{"formula": "Al–Mg–Hf–Si–O glass (18.1 at.% Al, 11.7 at.% Mg, 5.6 at.% Hf, 4.8 at.% Si and 59.8 at.% O)", "xc": "r2SCAN with HSE06's shift", "remark": "a learned potential made the glass", "calculated Tauc gap [eV]": 5.846, "refractive index at 633 nm": 1.718}